At the r²SCAN+SOC level, MnFe6Ge [P-6m2] shows a spin magnetisation of 1.24 T.
According to MEAM (force field), Pt4Mo [I4/m] has a lowest optical phonon at the zone centre (negative if imaginary) of 106.6 cm⁻¹.
According to HSE06, a Pt_Cu center in PtCuBiS3 [P212121] has a transition level above valence band (+2/+1) of 0.07 eV, a transition level below conduction band (+2/+1) of 1.21 eV, a transition level above valence band (+1/0) of 0.45 eV, a transition level below conduction band (+1/0) of 0.83 eV, a transition level above valence band (0/-1) of 0.73 eV and a transition level below conduction band (0/-1) of 0.54 eV.
According to r²SCAN+rVV10, ordered AlSb0.25As0.75(100) [P-43m] (terminated by a half layer of SbAs over 2 Al, from the bulk band edges) has a surface electron affinity of 4.51 eV.